First-principles data

| Crystal | Space group | Method | Result |
|---|---|---|---|
| Ac2MnInO6 | C2/m | r2SCAN+U | energy above hull 37 meV/atom; density 8.66 g/cm³; formation energy with spin-orbit coupling -2.908 eV/atom |
| Ag3GeF9 | C2/c | r2SCAN | energy above hull 37 meV/atom; cohesive energy 3.36 eV/atom; density 4.91 g/cm³ |
| MoTeSe | P-6m2 | r2SCAN+rVV10 | energy above hull 31 meV/atom; cohesive energy 4.24 eV/atom; density 7.28 g/cm³; formation energy with spin-orbit coupling -0.494 eV/atom |
| BaSr2Y2Cu2PtO10 | Cm | r2SCAN+U | energy above hull 14 meV/atom; density 6.51 g/cm³; formation energy with spin-orbit coupling -2.504 eV/atom |
| Cs2RbPuBr6 | P21/c | r2SCAN+U | energy above hull 9 meV/atom; density 4.11 g/cm³ |
| CaLaNS | R3m | r2SCAN | energy above hull 65 meV/atom; cohesive energy 5.37 eV/atom; density 4.50 g/cm³ |
| RbLiBeF4 | P63 | r2SCAN | energy above hull 0.0 meV/atom; cohesive energy 4.71 eV/atom; density 2.93 g/cm³ |
| C12H14N2O6S | C2/c | r2SCAN+rVV10 | energy above hull 240 meV/atom; cohesive energy 4.79 eV/atom; density 1.60 g/cm³ |